Simulation summary

We ran r2SCAN on In₂Rh₃Se₂ in R-3m, No. 166 and found that its unit cell volume (hexagonal axes) is 394.2 Å³ and its number of formula units Z is 3.